First-principles data

| Compound | Space group | Functional | Result |
|---|---|---|---|
| ScPd4ZnGa2 | Immm | r2SCAN | cell volume (32 atoms) 484.0 Å³ |
| SrZnIn3 | I4mm, #107 | HSE06 | cell volume 263.3 Å³; number of atoms in the cell 10; volume per atom 26.33 Å³ |
| GaPO4 | I-4 | r2SCAN | cell volume (12 atoms) 179.4 Å³ |
| Li10PbSi2O10 | C2/m, #12 | r2SCAN | cell volume (92 atoms) 906.2 Å³ |
| orthorhombic palladium monogermanide | - | PBEsol | cell volume 126.5 Å³; number of atoms in the cell 8 |
| Ac2HAsO2 | P3m1, #156 | r2SCAN | cell volume 120.3 Å³; number of formula units Z 1 |
| Au2InSn2Sb | P-4m2 | MACE-MPA-0 (machine-learned potential) | cell volume 156.8 Å³; number of formula units Z 1 |
| CaPbSn2Te4 | Cmmm, #65 | PET-OMAD-S (machine-learned potential) | cell volume (16 atoms) 511.1 Å³ |
| BiCrO4 | Cmmm, #65 | r2SCAN+U | cell volume (Z = 2) 141.2 Å³ |
| LaAgAs | P-6m2, #187 | SevenNet-0 (machine-learned potential) | cell volume (3 atoms) 72.97 Å³ |
| Sr2Cr3As2O2 | I-4m2, #119 | PBEsol | cell volume 288.1 Å³; number of atoms in the cell 18; volume per atom 16.00 Å³ |
| K2TaNbS6 | P4/mmm, #123 | SevenNet-l3i5 (machine-learned potential) | cell volume (10 atoms) 230.9 Å³ |
| Li2PtAs2 | P21/c | r2SCAN+rVV10 | cell volume 169.4 Å³; number of atoms in the cell 10 |
| Hf2S3Se | Pm | rVV10 | cell volume 282.3 Å³; number of atoms in the cell 12 |
| Ti3Al7 | C2/m | r2SCAN | cell volume (Z = 2) 313.4 Å³ |
| Bi2Sb | R-3m, #166 | r2SCAN+rVV10 | cell volume (hexagonal axes) 627.8 Å³; number of atoms in the cell 18 |
| NiInC | P3, #143 | r2SCAN | cell volume 1015 Å³; number of formula units Z 24 |
| TlI7 | P-1, #2 | r2SCAN+rVV10 | cell volume (16 atoms) 680.5 Å³; volume per atom 42.53 Å³ |
| Ca5Fe4NO13 | Pm | PBE+U | cell volume (23 atoms) 286.8 Å³ |
| BaSrTi2O6 | P4/mmm | PBEsol+U | cell volume 125.6 Å³; number of atoms in the cell 10 |
| ReO3-type tungsten trioxide | - | PBEsol | cell volume (4 atoms) 55.21 Å³; volume per atom 13.80 Å³ |
| AcAg4Tl | F-43m, #216 | r2SCAN | cell volume 536.6 Å³; number of formula units Z 4 |
| Ba2CuAgAs2 | Amm2, #38 | HSE06 | cell volume 753.5 Å³; number of atoms in the cell 24 |
| Mg3SnMo6O16 | R-3m, #166 | r2SCAN | cell volume (hexagonal axes) 962.5 Å³; number of atoms in the cell 78 |